crystal; symmetry; system; functional; remark; highest zone-center phonon [cm-1]
TiRu₂RhAl₂; P4mm, #99; -; PET-OMat-S (machine-learned potential); without LO-TO splitting; 356
ScAgO2; P63/mmc; -0.5% biaxial strain in the (0001) plane; DFT (PBEsol); without LO-TO splitting; 674
tetragonal YC₂; I4/mmm, #139; +2% uniaxial strain along [110]; HISS; without LO-TO splitting; 1782
NaIrS₂; R3̄m, #166; -; DFT-LDA; without LO-TO splitting; 354
InSn; P4/mmm, #123; +1% uniaxial strain along [100]; r2SCAN meta-GGA; "doubtful: the k-mesh, or the interpolation on it, may be too coarse; without LO-TO splitting"; 81
Nb₂N; R3̄m, #166; at 8 GPa; HSE06 hybrid DFT; without LO-TO splitting; 578
Ti4TaCo3; P4/mmm; -0.8% uniaxial strain along [110]; DFT (PBEsol); without LO-TO splitting; 321
Sr₂CP₂ClBr; Cm, #8; -; HSE06 hybrid DFT; without LO-TO splitting; 1304